According to MACE-MPA-0 (machine-learned potential), O4Sn3Sr (No. 190) has a lowest zone-center optical phonon frequency (negative if imaginary) of -119.3 cm^-1.
According to HSE, ordered Hg0.25Zn0.75S (No. 8) (under an applied pressure of 0.5 GPa) has a lowest zone-center optical phonon frequency (negative if imaginary) of 36.51 cm^-1.
According to r²SCAN, ordered SnS1.75Se0.25 (No. 160) (under an applied pressure of 1.5 GPa) has a lowest zone-center optical phonon frequency (negative if imaginary) of 60.83 cm^-1, a Tr(κL)/3 at 300 K of 6.448 W m-1 K-1, a κL perpendicular to c at 300 K of 6.287 W m-1 K-1, a κL,c(300 K) of 6.769 W m-1 K-1 and a κl,avg (300 K, no isotope scattering) of 6.560 W m-1 K-1.
According to GGA-PBEsol, rhombohedral perovskite KNbO3 ((0001) plane strained biaxially by +1%) has a lowest zone-center optical phonon frequency (negative if imaginary) of 167.3 cm^-1, a mean electronic dielectric constant ε∞ of 5.423, a directionally averaged long-wavelength refractive index of 2.329 and a birefringence (ne − no) of -0.115. As measured, unstrained KNbO3 (Amm2) has an electronic permittivity of 4.5 (single crystal, at 1060 nm, square of refractive index at 1.06 um) and a refractive index of 2.33 (at 633 nm). As measured, unstrained KNbO3 (orthorhombic, Amm2) has a size of the birefringence of 0.1789 (single crystal, at 532 nm).
At the GGA-PBEsol level, Au2BaO2 (No. 141) shows a lowest zone-center optical phonon frequency (negative if imaginary) of 26.09 cm^-1.
According to GGA-PBEsol, AuCuSn (No. 139) ((001) plane strained biaxially by +1.5%) has a lowest zone-center optical phonon frequency (negative if imaginary) of 26.67 cm^-1.
According to r²SCAN, Bi2CeLi3 (No. 164) has a lowest zone-center optical phonon frequency (negative if imaginary) of 64.11 cm^-1.
According to SG4, RbLi2YCl6 (R-3) (at 6 GPa) has a lowest zone-center optical phonon frequency (negative if imaginary) of 51.04 cm^-1, a mean electronic dielectric constant ε∞ of 2.946, a directionally averaged long-wavelength refractive index of 1.716 and a birefringence (ne − no) of -0.096.
According to GGA-PBEsol, GaInScZn (No. 47) has a lowest zone-center optical phonon frequency (negative if imaginary) of 89.67 cm^-1.
According to r²SCAN, MgS2SeSn2 (No. 71) has a lowest zone-center optical phonon frequency (negative if imaginary) of -103.2 cm^-1.
According to r²SCAN, Ag2AlGaS6Zn2 (No. 1) has a lowest zone-center optical phonon frequency (negative if imaginary) of 45.07 cm^-1.
According to PET-MAD-S 1.6 (machine-learned potential), C3Sc2Ti4 (No. 12) (with the lattice vectors of Zr4Sc2C3) has a lowest zone-center optical phonon frequency (negative if imaginary) of 147.9 cm^-1.